First-principles data

Zn7CoTe8 (F-43m), temperature: 300, grain: 50 by r²SCAN+rVV10 => four-phonon contribution to the total scattering rate of heat-carrying phonons at room temperature (BTE, r2SCAN) 20.9 %
Mn7Ba9O21 (R-3c), temperature: 300 by DFT-r2SCAN => four-phonon contribution to the total scattering rate of heat-carrying phonons at room temperature (BTE, r2SCAN) 5.6 %, mean free path above which phonons carry half of the heat at room temperature (Boltzmann transport, r²SCAN) 41.4 nm
NbCrBa2O6 (R-3m), temperature: 300 by DFT-r2SCAN => four-phonon contribution to the total scattering rate of heat-carrying phonons at room temperature (BTE, r2SCAN) 9.8 %, mean free path above which phonons carry half of the heat at room temperature (Boltzmann transport, r²SCAN) 24.8 nm